{"formula": "4H-SiC", "sg": "P63mc", "case": "silicon-carbon pair (Si_C–C_i)", "xc": "r2SCAN", "remark": "Si_C–C_i(+4) has rearranged away from the named sites; Si_C–C_i(+4) may not be converged", "metastable transition level above valence band (+4/+3) [eV]": 1.00}
{"formula": "alpha-Al2O3", "sg": "R-3c", "case": "Cl on O's site next to N on O's site", "xc": "r2SCAN", "remark": "Cl_O–N_O(+4) may not be converged; the host may rearrange around Cl_O–N_O(+4)", "metastable transition level above valence band (+4/+3) [eV]": -0.18}
{"formula": "A-La2O3", "case": "germanium-yttrium pair (Ge_La–Y_La)", "xc": "HSE06", "metastable transition level above valence band (+1/0) [eV]": 4.12, "metastable transition level below conduction band (+1/0) [eV]": 1.18}
{"formula": "C", "sg": "Fd-3m", "case": "aluminum-carbon pair (Al_C–C_i)", "xc": "r2SCAN", "metastable transition level above valence band (+1/0) [eV]": 0.62}
{"formula": "HfZrO4", "sg": "Pc", "case": "silicon-tantalum pair (Si_Hf–Ta_Hf), an ordered alloy", "xc": "HSE06", "metastable transition level above valence band (+1/0) [eV]": 4.87, "metastable transition level below conduction band (+1/0) [eV]": 0.71, "metastable transition level above valence band (0/-1) [eV]": 4.72, "metastable transition level below conduction band (0/-1) [eV]": 0.86}
{"formula": "monoclinic Ga2O3", "case": "sulfur-tin pair (S_O–Sn_Ga)", "xc": "HSE06", "remark": "S_O–Sn_Ga(+5) may not be converged", "metastable transition level above valence band (+5/+4) [eV]": 1.55, "metastable transition level below conduction band (+5/+4) [eV]": 2.64}
{"formula": "cubic Sc2O3", "case": "oxygen–scandium divacancy (V_O–V_Sc)", "xc": "r2SCAN", "metastable transition level above valence band (+1/0) [eV]": 0.28, "metastable transition level above valence band (0/-1) [eV]": 0.65}
{"formula": "2H-AlN", "case": "boron-sulfur pair (B_Al–S_N)", "xc": "PBE0", "metastable transition level above valence band (+1/0) [eV]": 5.54, "metastable transition level above valence band (0/-1) [eV]": 5.47}